Simulation summary

compound	symmetry	method	isochoric heat capacity (50 K) [J/(mol K)]	isochoric heat capacity (100 K) [J/(mol K)]	isochoric heat capacity (200 K) [J/(mol K)]	isochoric heat capacity (298 K) [J/(mol K)]	isochoric heat capacity (600 K) [J/(mol K)]	isochoric heat capacity (1000 K) [J/(mol K)]	measured
cubic Tm-Ni-Bi compound TmNiBi	F-43m	DFT (r2SCAN)	30.6	57.0	69.6	72.3	74.1	74.7	-
hexagonal barium gallium nitride (Ba3GaN3)	P63/m	DFT (r2SCAN)	55.3	98.0	137.2	154.0	168.7	172.2	-
rhombohedral NdGa3(BO3)4 (neodymium gallium borate)	R32	DFT (r2SCAN)	36	112	236	310	420	466	-
trigonal Ba2SrSi6O12N2	P-3	DFT (r2SCAN)	69	161	292	375	497	543	-
orthorhombic Al10Ge2O19	Cmc21	DFT (r2SCAN)	34	143	356	499	679	735	-
Co23B6	Fm-3m	DFT (r2SCAN)	90	299	525	615	693	710	-
monoclinic BaGdF5 (barium gadolinium fluoride)	C2/c	DFT (r2SCAN)	36.4	86.8	139.3	156.8	170.1	172.9	-
tetragonal calcium magnesium bismuth nitride (Ca2MgBiN)	P4/mmm	DFT (r2SCAN)	30.5	67.0	101.0	112.5	121.5	123.5	-
orthorhombic manganese thorium telluride (MnThTe3)	Cmcm	r2SCAN+rVV10	65.5	102.5	118.5	122.0	124.0	124.5	-
monoclinic Rb2Ti6O13 (rubidium hexatitanate)	C2/m	DFT (r2SCAN)	55	155	315	397	483	508	-
rhombohedral Sc2Te3 (scandium(III) telluride)	R-3	r2SCAN+rVV10	50.0	90.5	114.0	119.5	123.5	124.0	-
C2H8CaO6P2	C2/c	r2SCAN+rVV10	42	99	173	226	325	386	-
monoclinic Li2ZnGeSe4	Pc	DFT (r2SCAN)	60.0	113.6	165.6	182.4	195.2	197.6	-
triclinic C12H14N4S2	P-1	r2SCAN+rVV10	70	128	208	285	483	618	-
tetragonal BiCrGeO6	P42nm	r2SCAN+U	17.1	57.6	125.1	164.7	205.2	216.9	-
IrP3O9	P-1	DFT (r2SCAN)	29	74	148	198	273	303	-
cubic K (potassium)	Im-3m	DFT (r2SCAN)	20.6	23.7	24.6	24.8	24.9	24.9	heat capacity 29.3 J/(mol K) (298 K)
spinel Lu2MnS4	-	DFT (r2SCAN)	44.1	98.7	147.0	161.0	170.8	173.6	-
monoclinic strontium bismuth iron oxide (Sr2BiFeO6)	P21/c	r2SCAN+U	40	102	176	208	237	245	-
CuNb(PO4)2	P21/m	DFT (r2SCAN)	34	83	154	198	260	283	-
RbCON4H	P-1	DFT (r2SCAN)	41.6	64.8	84.0	102.4	147.2	173.6	-
inverse spinel zinc orthostannate (Zn2SnO4)	Imma	DFT (r2SCAN)	20.3	56.0	109.2	137.2	163.1	170.1	-
La2NiRuO6	P21/c	r2SCAN+U	35	92	169	205	236	245	-
monoclinic SrNiP2O7	P21/c	r2SCAN+U	30	79	143	182	238	260	-